DFT results

Task: estimate the r2SCAN+rVV10 with HSE06 band edges result for the point defect S_i in Sr3Te2S (I4/mmm, #139) (under the most favorable growth conditions for the defect) (remark: further charges may be stable).
Answer: formation energy with Fermi level at valence band top (charge -1) 3.11 eV and formation energy with Fermi level at valence band top (charge -2) 4.88 eV